First-principles data

r²SCAN run on LaMgMnSi2 (I-4m2) finished: La atomic magnetic moment μ(La) = -0.06 μB, Mg atomic magnetic moment μ(Mg) = -0.03 μB, Mn atomic magnetic moment μ(Mn) = 3.76 μB, Si atomic magnetic moment μ(Si) = -0.06 μB
HSE run on RaN2 (C2/c) finished: calculated VBM–CBM gap = 0.00 eV
GGA-PBEsol run on ScNi5Ga7 (No. 44) finished: bulk modulus B = 143 GPa
r2SCAN+rVV10 run on triarsenic acid (No. 2) finished: single-crystal elastic constant C45 = -2.2 GPa, single-crystal elastic constant C46 = -12.5 GPa, single-crystal elastic constant C56 = 9.4 GPa